DFT results

- Al1 N1 Ta3 (Cmcm): DFT-r2SCAN net magnetization 0.0 μB/atom
- Au1 Cl1 O1 (R-3): DFT-r2SCAN vibrational free energy at 50 K 51 meV per atom, vibrational free energy at 100 K 47 meV per atom, vibrational free energy at 200 K 30 meV per atom, vibrational free energy at 298 K 5 meV per atom, vibrational free energy at 600 K -110 meV per atom, vibrational free energy at 1000 K -320 meV per atom
- monazite-type YPO4, (001) surface, top layer a half layer of O, then Y: DFT-r2SCAN shift of the outer O atoms toward the vacuum, relative to the slab midplane 0.49 Å
- Au1 Co2 Sn4 (R-3m), P = 2.5 GPa: WC density of states within about 0.2 eV of the Fermi energy 0.531 states/eV per atom
- Ga2 Te3 (I41md): r²SCAN+rVV10 calculated smallest same-k valence-to-conduction gap with SOC 1.17 eV
- N2IBrCl2 (P-1): r²SCAN+D3(BJ) formation energy referenced to the P-1 phases of NBrCl and NICl 0.892 meV per atom
- Al1 Ir1 Ru1 Zr1 (F-43m): PET-OMat-S (machine-learned potential) lowest optical-branch frequency at the BZ center (negative for an imaginary mode) 181.8 cm^-1
- Ag6 As1 P1 S8 (Pm), -0.8% [100] uniaxial strain: DFT-r2SCAN lowest optical-branch frequency at the BZ center (negative for an imaginary mode) 22.34 cm^-1